Calculated properties

compound	space group	theory	result
Ca4InBr2Cl	I4/mmm	r²SCAN+rVV10	unit-cell volume (Z = 2) 458.7 Å³; volume per atom 28.67 Å³
AuRbC4	#191	DFT (PBE)	unit-cell volume (12 atoms) 226.8 Å³
AlAu4Ag	#187	DFT (PBE)	unit-cell volume 105.4 Å³; number of formula units Z 1
FeZr6Te2	#189	DFT (PBEsol)	unit-cell volume 184.4 Å³; number of formula units Z 1
Mo2Ca3Si3O12	#230	r²SCAN+U	unit-cell volume 1854 Å³; number of atoms in the cell 160; volume per atom 11.59 Å³
ScLa5As2S	#8	DFT (PBEsol)	unit-cell volume (Z = 2) 494.2 Å³
GaTlTe2	#140	LAK	unit-cell volume (Z = 4) 560.3 Å³; volume per atom 35.02 Å³
SnCdPb6Se8	#10	r2SCAN meta-GGA	unit-cell volume (16 atoms) 454.0 Å³; volume per atom 28.38 Å³
PdNiSi	Amm2	PET-OMat-S (machine-learned potential)	unit-cell volume (Z = 6) 233.8 Å³
Rh2LaB2C	#139	r2SCAN meta-GGA	unit-cell volume (12 atoms) 155.6 Å³; volume per atom 12.97 Å³
rock-salt HfN	#225	rSCAN	unit-cell volume (8 atoms) 91.56 Å³
Ta2BaF6	#162	SevenNet-l3i5 (machine-learned potential)	unit-cell volume (9 atoms) 145.8 Å³